Task: estimate the r2SCAN+rVV10 with HSE06 band edges result for S on Se's site in Bi4Se3S3 (space group Pmc21) (site 2a at 0 0.38 0.54, in the growth that favours it most) (remark: further charges may be stable).
Answer: formation energy with Fermi level in mid gap 0.00 eV

Q: What does r2SCAN+rVV10 with HSE06 band edges give for Ag vacancy in stannite Ag2CdGeSe4 (space group I-42m) (in the growth that favours it most)?
A: The formation energy with Fermi level in mid gap is 0.11 eV.

Q: What does r2SCAN+rVV10 with HSE06 band edges give for a Zr atom occupying a Sc lattice site in SbScSe3 (space group R3m) (at the defect's most favorable μ limit) (remark: further charges may be stable)?
A: The formation energy with Fermi level in mid gap is 0.38 eV.

Task: estimate the r2SCAN with HSE06 band edges result for a Cl atom occupying an O lattice site in strontium chromate(VI) (space group I41/a) (at the defect's most favorable μ limit) (remark: further charges may be stable).
Answer: formation energy with Fermi level in mid gap 1.63 eV

Task: estimate the r2SCAN with HSE06 band edges result for Cd on the Cu site in wurtzite-stannite copper cadmium germanium sulfide (space group Pmn21) (at the defect's most favorable μ limit) (remark: further charges may be stable).
Answer: formation energy with Fermi level in mid gap 0.60 eV

Task: estimate the r2SCAN+rVV10 with HSE06 band edges result for a vacant S site in AgInSTe (space group Cc) (at the defect's most favorable μ limit).
Answer: formation energy with Fermi level in mid gap 1.24 eV

Task: estimate the r2SCAN with HSE06 band edges result for a vacant Ba site in Ba2BiLaO6 (space group C2/m) (at the defect's most favorable μ limit).
Answer: formation energy with Fermi level in mid gap 2.38 eV

Q: What does r2SCAN+rVV10 with HSE06 band edges give for a vacant As site in AsCaMgSbSr (space group Cmc21) (at the defect's most favorable μ limit)?
A: The formation energy with Fermi level in mid gap is 1.33 eV.

Q: What does r2SCAN with HSE06 band edges give for a Zn atom occupying a Cu lattice site in CuGaMg2Se4 (space group I-42m) (at the defect's most favorable μ limit) (remark: further charges may be stable)?
A: The formation energy with Fermi level in mid gap is 0.13 eV.

Task: estimate the r2SCAN with HSE06 band edges result for a Nd atom occupying an Y lattice site in M-yttrium orthotantalate (space group C2/c) (at the defect's most favorable μ limit).
Answer: formation energy with Fermi level in mid gap 0.18 eV

Q: What does r2SCAN with HSE06 band edges give for a vacant Zn site in O4WZn2 (space group C2/c) (at the defect's most favorable μ limit)?
A: The formation energy with Fermi level in mid gap is 1.00 eV.

Q: What does r2SCAN with HSE06 band edges give for a F atom occupying an O lattice site in La3O6Y (space group Ia-3) (at the defect's most favorable μ limit) (remark: further charges may be stable)?
A: The formation energy with Fermi level in mid gap is -1.51 eV.

Task: estimate the r2SCAN+rVV10 with HSE06 band edges result for a Mg atom occupying an Al lattice site in ordered AgAlTe1.5S0.5 (space group C2) (at the defect's most favorable μ limit).
Answer: formation energy with Fermi level in mid gap 0.51 eV

Task: estimate the r2SCAN+rVV10 with HSE06 band edges result for F on S's site in KTbS2 (space group R-3m) (in the growth that favours it most).
Answer: formation energy with Fermi level in mid gap -0.37 eV

Q: What does r2SCAN with HSE06 band edges give for a Mg atom occupying a Sc lattice site in Ni2O7Sc2 (space group Fd-3m) (in equilibrium with the host's decomposition products) (remark: further charges may be stable)?
A: The formation energy with Fermi level in mid gap is 1.06 eV.

Task: estimate the r2SCAN with HSE06 band edges result for S on F's site in CsSi(P2O7)F (space group P21) (in the growth that favours it most) (remark: further charges may be stable).
Answer: formation energy with Fermi level in mid gap 2.37 eV